DFT results

crystal  symmetry  case  theory  result
Sc$_2$GaAlN$_4$  C2/m  2 GPa  AM05  calculated smallest direct gap 1.535 eV
Mg14MnCrO16  Pmmm  -  r2SCAN+U  magnitude of C$_Q$(Cr) 31.1 MHz; highest-frequency Cr NQR line 17.7 MHz